{"compound": "HfGe2/β-Ga2O3 (001) contact", "method": "DFT-r2SCAN", "interface energy [J/m^2]": 0.43}
{"compound": "MnCoSi2", "space_group": "P4/mmm", "method": "DFT-r2SCAN", "bulk modulus B [GPa]": 253}
{"compound": "C2H12Fe2N2O10P2", "space_group": "P2_1/c", "method": "r2SCAN+U+rVV10", "stiffness matrix element C46 [GPa]": 11.0}
{"compound": "FeAsSe", "space_group": "P2_1/c", "method": "DFT-r2SCAN", "mean force-constant self-term for Fe [N/m]": 268, "mean force-constant self-term for As [N/m]": 176, "mean force-constant self-term for Se [N/m]": 226}
{"compound": "MnFe3Co4", "space_group": "Im-3m", "method": "r2SCAN with spin–orbit coupling", "magnetic polarization J (spin only) [T]": 2.40}
{"compound": "NiAs-type TiSb", "space_group": "P63/mmc", "system": "(10-10) surface", "method": "RPBE", "RPBE adsorption energy of N [eV]": -1.31}
{"compound": "BaTc(PO4)2", "space_group": "C2/m", "method": "DFT-r2SCAN", "convex hull distance ΔE_hull [meV atom⁻¹]": 0.0, "E_coh [eV atom⁻¹]": 5.67, "density ρ [g/cm3]": 4.22}
{"compound": "Mg2InTaO6", "space_group": "R3", "system": "holes", "method": "HSE06 with spin–orbit coupling", "Seebeck coefficient α for a doping density of 1e+18/cm³ at 900 K [uV/K]": 850, "Seebeck coefficient α for a doping density of 1e+19/cm³ at 900 K [uV/K]": 652, "Seebeck coefficient α for a doping density of 1e+20/cm³ at 900 K [uV/K]": 454, "Seebeck coefficient α for a doping density of 1e+21/cm³ at 900 K [uV/K]": 258}
{"compound": "In4Ga3AlSe8", "space_group": "P-42m", "system": "In-site Cd, 1 in 8", "method": "MACE-MPA-0 (machine-learned potential)", "substitutional energy [eV]": 0.26}
{"compound": "C18H15AgN4O4", "space_group": "P-1", "system": "conduction electrons", "method": "r2SCAN with spin–orbit coupling", "remark": "The electrons are so heavy that they may hop rather than move in bands, which the calculation assumes", "Seebeck coefficient α for a doping density of 1e+18/cm³ at 600 K [uV/K]": -762, "Seebeck coefficient α for a doping density of 1e+19/cm³ at 600 K [uV/K]": -563, "Seebeck coefficient α for a doping density of 1e+20/cm³ at 600 K [uV/K]": -364, "Seebeck coefficient α for a doping density of 1e+21/cm³ at 600 K [uV/K]": -157}
{"compound": "Ti3Mn", "space_group": "P4/mmm", "method": "DFT-r2SCAN", "CIELAB lightness": 78, "CIE 1976 a* coordinate": -1, "yellowness (b*)": -2, "CIELAB chroma C*": 3}
{"compound": "beta-Gd2Mo3O12", "space_group": "P-42_1m", "method": "DFT-r2SCAN", "dν/dP of the highest-wavenumber mode [cm-1/GPa]": 5.4, "Grüneisen parameter γ_i of the highest-wavenumber mode": 0.34, "lowest Grüneisen parameter among modes from 50 cm-1 upward": -2.7, "volumetric elastic modulus [GPa]": 62}
{"compound": "CaLaY2Sb4", "space_group": "P2/m", "method": "r2SCAN+rVV10", "5p orbital population per Sb atom (occupied states)": 4.0, "occupied Sb 5p band center relative to the Fermi level [eV]": -1.39}
{"compound": "NbCr2B4", "space_group": "Immm", "method": "DFT-r2SCAN", "principal EFG component V_zz at the Nb site [×10²¹ V/m²]": -3.83, "quadrupole asymmetry parameter for niobium": 0.96, "magnitude of C_Q(Nb) [MHz]": 29.6, "highest ν_NQR(Nb) [MHz]": 4.54, "principal EFG component V_zz at the Cr site [×10²¹ V/m²]": -2.17, "quadrupole asymmetry parameter for chromium": 0.41}
{"compound": "Na2PdC2", "space_group": "P-3m1", "method": "DFT-r2SCAN", "pressure coefficient of the band gap dE_g/dP [meV/GPa]": -2.9, "calculated derivative of the band gap with respect to ln V [eV]": 0.10, "calculated slope of the minimum direct gap vs. ln(V/V_0) [eV]": -0.06, "bulk modulus B [GPa]": 35.2}
{"compound": "Ba2Gd2Co4O11", "space_group": "P2/m", "method": "r2SCAN+U", "nearest-neighbour Co–O distance [Å]": 1.81, "nearest-neighbour Gd–O distance [Å]": 2.47, "nearest-neighbour Ba–O distance [Å]": 2.76}
{"compound": "V3Au", "space_group": "Cmmm", "method": "DFT-r2SCAN", "DOS(E_F) (with SOC) [per eV per atom]": 0.67}
{"compound": "Y4Te3S4", "space_group": "C2/m", "system": "holes", "method": "r2SCAN with spin–orbit coupling", "Seebeck coefficient α for a doping density of 1e+18/cm³ at 600 K [uV/K]": 694, "Seebeck coefficient α for a doping density of 1e+19/cm³ at 600 K [uV/K]": 496, "Seebeck coefficient α for a doping density of 1e+20/cm³ at 600 K [uV/K]": 299, "Seebeck coefficient α for a doping density of 1e+21/cm³ at 600 K [uV/K]": 109}
{"compound": "ordered Zr0.8Ti0.2N", "space_group": "I4/m", "method": "DFT-r2SCAN", "ε″ (interband, 0.5 eV)": 29, "ε″ (interband, 0.75 eV)": 11, "ε″ (interband, 1 eV)": 6.0, "ε″ (interband, 1.25 eV)": 3.4, "ε″ (interband, 1.5 eV)": 2.8, "ε″ (interband, 2 eV)": 1.9}
{"compound": "monolayer MoxW1−xS2 (x = 0.75) stacked on monolayer SiH", "method": "r2SCAN+rVV10 with HSE06 band edges", "remark": "this method failed a lab check: barrier for holes", "valence band offset (bottom layer relative to the top layer) [eV]": 0.613}
{"compound": "TaNi2Se2S", "space_group": "P2_1/m", "method": "r2SCAN+rVV10", "exfoliation energy normalised by in-plane area [meV/Å^2]": 22.9, "exfoliation energy [meV atom⁻¹]": 69, "monolayer DOS at E_F [per eV per atom]": 0.55, "work function of the layer [eV]": 5.20, "layer thickness d (between outermost atomic centres) [Å]": 3.52}
{"compound": "Bi2TeSe2", "space_group": "R-3m", "method": "HSE06 with spin-orbit coupling", "bandgap calculated using HSE06 with SOC [eV]": 0.26, "E_inv (HSE06, negative for inverted bands) [eV]": -0.49, "HSE06 topologically non-trivial gap [eV]": 0.26}
{"compound": "VGaO3", "space_group": "R-3", "method": "AM05", "magnetic moment per atom [μB/atom]": 0.40}
{"compound": "TlGdTe2", "space_group": "R-3m", "method": "r2SCAN+rVV10", "constant-volume specific heat (Cv, 298 K) [kJ/(kg K)]": 0.159}